DFT results

* LaPdP (P63/mmc), (10-10) surface, ending in PdP over 2 La: DFT (r2SCAN) mean in-plane tensile surface stress 0.6 N/m